DFT results

## Sn2P5O15 (Pc, No. 7)
r²SCAN results
energy above hull: 67 meV/atom
cohesive energy: 5.10 eV/atom
density: 3.40 g/cm³
formation energy with spin-orbit coupling: -2.099 eV/atom

## ScInMo2O8 (P-3m1, No. 164)
r²SCAN+U results
energy above hull: 150 meV/atom
density: 3.73 g/cm³

## LiMgBr3 (C2/m, No. 12)
r²SCAN+rVV10 results
energy above hull: 30 meV/atom
cohesive energy: 3.27 eV/atom
density: 3.72 g/cm³

## Ba4InTe5 (I4, No. 79)
r²SCAN+rVV10 results
energy above hull: 96 meV/atom
cohesive energy: 4.09 eV/atom
density: 5.23 g/cm³
formation energy with spin-orbit coupling: -1.677 eV/atom